Calculated properties

When InSeF (C2/m, No. 12) is calculated with r2SCAN+rVV10, the unit-cell volume (12 atoms) is 253.2 Å³.
We ran DFT (PBE) on Li2PbMgP2O8 (P-3) and found that its cell volume V (14 atoms) is 155.8 Å³.